DFT results

With r²SCAN+rVV10, we obtain for HfZr₂Se₆ (P3̄1m) a unit cell volume of 229.4 Å³, a number of formula units Z of 1 and a volume per atom of 25.49 Å³. With ωB97X, we obtain for CdSiN₂ (I4̄2d) a unit cell volume of 188.9 Å³ and a number of formula units Z of 4. Calculations on In₂Sc₃AlN₆ (Cm) with DFT (PBE) yield a unit cell volume of 343.2 Å³ and a number of atoms in the cell of 24. Calculations on CsRbNiF₆ (F4̄3m) with DFT (PBEsol) yield a unit cell volume (36 atoms) of 649.9 Å³.